Computed values

Within r2SCAN, the vacancy–Ca complex (v<sub>Al</sub>–Ca<sub>La</sub>) in rhombohedral lanthanum aluminum oxide in R-3c (remark: a level of Ca_La–v_Al may be missing) is found to have an E<sub>b</sub> for Ca<sub>La</sub>[-] + v<sub>Al</sub>[3-] -> (Ca<sub>La</sub>–v<sub>Al</sub>)[4-] (energy released on pairing) of -0.45 eV. The N–Cl complex (N<sub>Te</sub>–Cl<sub>Te</sub>) in zinc telluride was studied in r2SCAN, where its E<sub>b</sub> for Cl<sub>Te</sub>[+] + N<sub>Te</sub>[-] -> (Cl<sub>Te</sub>–N<sub>Te</sub>)[0] (energy released on pairing) equals 0.54 eV. Within HSE06, the C–P complex (C<sub>i</sub>–P<sub>C</sub>) in diamond (carbon) is found to have an E<sub>b</sub> for P<sub>C</sub>[+] + C<sub>i</sub>[+] -> (P<sub>C</sub>–C<sub>i</sub>)[2+] (energy released on pairing) of -0.03 eV. The Si–N complex (Si<sub>Sc</sub>–N<sub>O</sub>) in cubic scandium(III) oxide was studied in r2SCAN, where its E<sub>b</sub> for N<sub>O</sub>[-] + Si<sub>Sc</sub>[-] -> (N<sub>O</sub>–Si<sub>Sc</sub>)[2-] (energy released on pairing) equals 0.48 eV. Within HSE06, a silicon–nitrogen divacancy (v<sub>Si</sub>–v<sub>N</sub>) in disilicon dinitride oxide in Cmc2<sub>1</sub> (remark: v_N–v_Si(-3) can rearrange into a lower defect; v_N–v_Si(-3) may not be converged; v_N–v_Si can rearrange into a lower defect; v_N can rearrange into a lower defect; the host may rearrange around v_Si(-2); v_Si can rearrange into a lower defect) is found to have an E<sub>b</sub> for v<sub>N</sub>[-] + v<sub>Si</sub>[2-] -> (v<sub>N</sub>–v<sub>Si</sub>)[3-] (energy released on pairing) of 5.06 eV. The Y–O complex (Y<sub>Ca</sub>–O<sub>F</sub>) in cubic calcium difluoride was studied in HSE06 (remark: the host may rearrange around O_F–Y_Ca(-2); the host may rearrange around Y_Ca(-1)), where its E<sub>b</sub> for O<sub>F</sub>[-] + Y<sub>Ca</sub>[-] -> (O<sub>F</sub>–Y<sub>Ca</sub>)[2-] (energy released on pairing) equals 0.03 eV. The H–O complex (H<sub>i</sub>–O<sub>P</sub>) in gallium(III) phosphide was studied in r2SCAN, where its E<sub>b</sub> for O<sub>P</sub>[+] + H<sub>i</sub>[+] -> (O<sub>P</sub>–H<sub>i</sub>)[2+] (energy released on pairing) equals 0.49 eV and its E<sub>b</sub> for O<sub>P</sub>[+] + H<sub>i</sub>[-] -> (O<sub>P</sub>–H<sub>i</sub>)[0] (energy released on pairing) equals 2.03 eV. The O–Al complex (O<sub>i</sub>–Al<sub>Ga</sub>) in monoclinic gallia was studied in HSE06 (remark: the host may rearrange around Al_Ga–O_i(+2)), where its E<sub>b</sub> for Al<sub>Ga</sub>[0] + O<sub>i</sub>[+] + h⁺ -> (Al<sub>Ga</sub>–O<sub>i</sub>)[2+] (energy released on pairing) equals 0.24 eV. Nb on Zr's site next to interstitial F in monoclinic ZrO2 in P21/c was studied in HSE06 (remark: Nb_Zr–F_i(+2) can rearrange into a lower defect; Nb_Zr–F_i(+2) is lower with its parts further apart; Nb_Zr–F_i can rearrange into a lower defect; the host may rearrange around Nb_Zr–F_i(+2); F_i(+1) can rearrange into a lower defect; F_i can rearrange into a lower defect), where its E<sub>b</sub> for Fermi level at the host's own trapped hole's level (energy released on pairing) equals -0.16 eV. Within HSE06, the vacancy–N complex (v<sub>Ga</sub>–N<sub>O</sub>) in indium gallium zinc oxide in P2/m (modeled as an ordered alloy) (remark: the host may rearrange around N_O–v_Ga(+4); N_O–v_Ga(+4) may not be converged; N_O(+5) may not be converged; the host may rearrange around v_Ga(0); v_Ga can rearrange into a lower defect) is found to have an E<sub>b</sub> for p-type limit, E<sub>F</sub> = E<sub>v</sub> (energy released on pairing) of 5.59 eV. Within HSE06, the vacancy–O complex (v<sub>N</sub>–O<sub>N</sub>) in aluminium nitride is found to have an E<sub>b</sub> for O<sub>N</sub>[+] + v<sub>N</sub>[+] -> (O<sub>N</sub>–v<sub>N</sub>)[2+] (energy released on pairing) of -0.53 eV, an E<sub>b</sub> for O<sub>N</sub>[+] + v<sub>N</sub>[0] -> (O<sub>N</sub>–v<sub>N</sub>)[+] (energy released on pairing) of 0.23 eV, an E<sub>b</sub> for O<sub>N</sub>[+] + v<sub>N</sub>[-] -> (O<sub>N</sub>–v<sub>N</sub>)[0] (energy released on pairing) of 1.10 eV, an E<sub>b</sub> for O<sub>N</sub>[0] + v<sub>N</sub>[-] -> (O<sub>N</sub>–v<sub>N</sub>)[-] (energy released on pairing) of 1.72 eV and an E<sub>b</sub> for O<sub>N</sub>[-] + v<sub>N</sub>[-] -> (O<sub>N</sub>–v<sub>N</sub>)[2-] (energy released on pairing) of 1.52 eV. C on Al's site next to C on O's site in α-Al2O3 in R-3c was studied in HSE06 (remark: the host may rearrange around C_Al–C_O(+7); C_Al–C_O(+7) may not be converged; C_O(+6) may not be converged; a level of C_Al–C_O may be missing), where its E<sub>b</sub> for p-type limit, E<sub>F</sub> = E<sub>v</sub> (energy released on pairing) equals -0.13 eV. F on O's site next to interstitial O in hexagonal La2O3 in P-3m1 was studied in HSE06 (remark: F_O–O_i(-1) has rearranged away from the named sites), where its E<sub>b</sub> for F<sub>O</sub>[+] + O<sub>i</sub>[2-] -> (F<sub>O</sub>–O<sub>i</sub>)[-] (energy released on pairing) equals 1.17 eV. Within r2SCAN, the Ga–Be complex (Ga<sub>As</sub>–Be<sub>Ga</sub>) in gallium(III) arsenide is found to have an E<sub>b</sub> for Be<sub>Ga</sub>[-] + Ga<sub>As</sub>[+] -> (Be<sub>Ga</sub>–Ga<sub>As</sub>)[0] (energy released on pairing) of 0.46 eV, an E<sub>b</sub> for Be<sub>Ga</sub>[-] + Ga<sub>As</sub>[0] -> (Be<sub>Ga</sub>–Ga<sub>As</sub>)[-] (energy released on pairing) of 0.29 eV and an E<sub>b</sub> for Be<sub>Ga</sub>[-] + Ga<sub>As</sub>[-] -> (Be<sub>Ga</sub>–Ga<sub>As</sub>)[2-] (energy released on pairing) of -0.35 eV. Sb on Ge's site next to Si on Ge's site in rutile GeO2 in P42/mnm was studied in PBE0, where its E<sub>b</sub> for Sb<sub>Ge</sub>[+] + Si<sub>Ge</sub>[0] -> (Sb<sub>Ge</sub>–Si<sub>Ge</sub>)[+] (energy released on pairing) equals 0.08 eV. Ga on Si's site next to Sn on Si's site in alpha-quartz SiO2 in P3221 was studied in HSE06, where its E<sub>b</sub> for E<sub>F</sub> = E<sub>v</sub> + E<sub>g</sub>/2 (energy released on pairing) equals -0.05 eV and its E<sub>b</sub> for neutral defects (energy released on pairing) equals 0.16 eV. A vacancy of As next to a vacancy of Ga in CuAu-I ordered InGaAs2 in P-4m2 (an ordered alloy) was studied in HSE06 (remark: v_Ga can rearrange into a lower defect), where its E<sub>b</sub> for p-type limit, E<sub>F</sub> = E<sub>v</sub> (energy released on pairing) equals 1.81 eV, its E<sub>b</sub> for E<sub>F</sub> = E<sub>v</sub> + E<sub>g</sub>/2 (energy released on pairing) equals 1.81 eV, its E<sub>b</sub> for n-type limit, E<sub>F</sub> = E<sub>c</sub> (energy released on pairing) equals 1.79 eV and its E<sub>b</sub> for neutral defects (energy released on pairing) equals 2.44 eV. Within HSE06, the H–B complex (H<sub>i</sub>–B<sub>Ge</sub>) in zinc-blende SiGe (modeled as an ordered alloy) is found to have an E<sub>b</sub> for B<sub>Ge</sub>[-] + H<sub>i</sub>[+] -> (B<sub>Ge</sub>–H<sub>i</sub>)[0] (energy released on pairing) of 0.79 eV and an E<sub>b</sub> for B<sub>Ge</sub>[-] + H<sub>i</sub>[-] -> (B<sub>Ge</sub>–H<sub>i</sub>)[2-] (energy released on pairing) of -0.13 eV. The vacancy–Ca complex (v<sub>Y</sub>–Ca<sub>Y</sub>) in cubic yttrium(III) oxide was studied in PBE0 (remark: the host may rearrange around Ca_Y–v_Y(0); the host may rearrange around v_Y(+1)), where its E<sub>b</sub> for Ca<sub>Y</sub>[-] + v<sub>Y</sub>[+] -> (Ca<sub>Y</sub>–v<sub>Y</sub>)[0] (energy released on pairing) equals 0.58 eV. Within HSE06, the F–F complex (F<sub>O</sub>–F<sub>O</sub>) in magnesia is found to have an E<sub>b</sub> for p-type limit, E<sub>F</sub> = E<sub>v</sub> (energy released on pairing) of -0.45 eV, an E<sub>b</sub> for E<sub>F</sub> = E<sub>v</sub> + E<sub>g</sub>/2 (energy released on pairing) of -0.45 eV, an E<sub>b</sub> for n-type limit, E<sub>F</sub> = E<sub>c</sub> (energy released on pairing) of 0.66 eV and an E<sub>b</sub> for neutral defects (energy released on pairing) of 0.66 eV. The Si–Zn complex (Si<sub>i</sub>–Zn<sub>Si</sub>) in elemental silicon was studied in HSE06 (remark: Zn_Si–Si_i(+2) has rearranged away from the named sites), where its E<sub>b</sub> for p-type limit, E<sub>F</sub> = E<sub>v</sub> (energy released on pairing) equals 3.63 eV. Within PBE0, the F–F complex (F<sub>i</sub>–F<sub>O</sub>) in bixbyite indium sesquioxide in Ia-3 (remark: F_i can rearrange into a lower defect) is found to have an E<sub>b</sub> for F<sub>O</sub>[+] + F<sub>i</sub>[0] -> (F<sub>O</sub>–F<sub>i</sub>)[+] (energy released on pairing) of 0.18 eV and an E<sub>b</sub> for F<sub>O</sub>[+] + F<sub>i</sub>[-] -> (F<sub>O</sub>–F<sub>i</sub>)[0] (energy released on pairing) of 0.87 eV. The Mg–C complex (Mg<sub>B</sub>–C<sub>N</sub>) in h-boron nitride was studied in r2SCAN, where its E<sub>b</sub> for C<sub>N</sub>[0] + Mg<sub>B</sub>[+] -> (C<sub>N</sub>–Mg<sub>B</sub>)[+] (energy released on pairing) equals 0.82 eV and its E<sub>b</sub> for C<sub>N</sub>[0] + Mg<sub>B</sub>[0] -> (C<sub>N</sub>–Mg<sub>B</sub>)[0] (energy released on pairing) equals 1.00 eV. The Sn–N complex (Sn<sub>Hf</sub>–N<sub>O</sub>) in monoclinic hafnium dioxide in P2<sub>1</sub>/c was studied in r2SCAN, where its E<sub>b</sub> for N<sub>O</sub>[4+] + Sn<sub>Hf</sub>[0] -> (N<sub>O</sub>–Sn<sub>Hf</sub>)[4+] (energy released on pairing) equals 0.09 eV, its E<sub>b</sub> for N<sub>O</sub>[2+] + Sn<sub>Hf</sub>[0] -> (N<sub>O</sub>–Sn<sub>Hf</sub>)[2+] (energy released on pairing) equals 0.28 eV, its E<sub>b</sub> for N<sub>O</sub>[+] + Sn<sub>Hf</sub>[0] -> (N<sub>O</sub>–Sn<sub>Hf</sub>)[+] (energy released on pairing) equals 0.41 eV and its E<sub>b</sub> for N<sub>O</sub>[-] + Sn<sub>Hf</sub>[0] -> (N<sub>O</sub>–Sn<sub>Hf</sub>)[-] (energy released on pairing) equals 0.29 eV.